DFT results

Within r2SCAN+U, Co<sub>2</sub>O<sub>5</sub>P (C2/c) is found to have a crystal density of 4.39 g cm⁻³ and a decomposition energy (negative if stable) of 20 meV/atom.